First-principles data

| crystal | symmetry | theory | remark | linear thermal expansion coefficient parallel to the c axis at 300 K [10⁻⁶/K] |
|---|---|---|---|---|
| delafossite ScCuO2 | R-3m, #166 | GGA-PBEsol | doubtful | -2.156 |